First-principles data

[GGA-PBEsol] Al₂Ti₆N (space group No. 164): average DOS within approximately ±0.2 eV of the Fermi level = 1.076 states/eV per atom, G_VRH = 32.25 GPa, VRH Young's modulus = 89.61 GPa, stiffness matrix element C11 = 201.6 GPa, stiffness matrix element C12 = 122.5 GPa, stiffness matrix element C13 = 72.73 GPa
[r²SCAN] NbPd6Al (space group P4/mmm): resistivity × MFP, worst axis = 39.8 ×10⁻¹⁶ Ω m²